DFT results

InAlNSb (Pmm2)
functional: DFT-PBE
unit cell volume (4 atoms): 84.88 Å³